Sn2ZrTiS4Se4 (P-1) by r²SCAN+D3(BJ) => volume of the conventional unit cell 284.5 Å³, number of atoms in the cell 12
La4Ge2Bi (I-42d) by DFT (r2SCAN) => volume of the conventional unit cell 877.5 Å³, number of atoms in the cell 28, volume per atom 31.34 Å³
ThPaN2 (R-3m) by DFT (r2SCAN) => volume of the conventional unit cell (hexagonal axes, Z = 3) 193.3 Å³, volume per atom 16.11 Å³
TiMnRuAl (F-43m) by DFT (r2SCAN) => volume of the conventional unit cell 223.7 Å³, number of atoms in the cell 16, volume per atom 13.98 Å³
Cs2Ra2V3F12 (R-3, no. 148) by r²SCAN+U => volume of the conventional unit cell (hexagonal axes) 997.5 Å³, number of formula units Z 3
Li2Si3B2O10 (C2, no. 5) by DFT (r2SCAN) => volume of the conventional unit cell (Z = 4) 688.2 Å³
HfPd8 (I4/mmm, no. 139) by GFN1-xTB (tight binding) => volume of the conventional unit cell 299.5 Å³, number of atoms in the cell 18
ScAu2 (I4/mmm, no. 139) by DFT (PBE) => volume of the conventional unit cell 112.3 Å³, number of formula units Z 2
LaSc3Cu8 (P3m1) by DFT (r2SCAN) => volume of the conventional unit cell (12 atoms) 187.7 Å³
Sr2AgCuBi2 (Amm2, no. 38) by PET-OMat-S (machine-learned potential) => volume of the conventional unit cell (Z = 2) 356.9 Å³
NbWO4 (P21, no. 4) by DFT (r2SCAN) => volume of the conventional unit cell (Z = 2) 137.4 Å³
Ta4C (I41/amd, no. 141) by hybrid DFT (HSE06) => volume of the conventional unit cell (20 atoms) 311.5 Å³, volume per atom 15.57 Å³